{"compound": "Sc2WNiOs4B2", "space_group": "P4/mbm, #127", "system": "plane: (0 0 1), along: 1 0 0", "method": "r2SCAN meta-GGA", "(001)[100] ideal shear strength [GPa]": 28.7, "shear strain corresponding to the ideal shear strength [%]": 25}